Calculated properties

r²SCAN+U run on Co2B2O5 (P-1, #2), at a temperature of 300 K finished: a-axis phonon thermal conductivity κph = 6.5 W m⁻¹ K⁻¹, lattice thermal conductivity along [010] = 5.3 W m⁻¹ K⁻¹, κL along c = 5.6 W m⁻¹ K⁻¹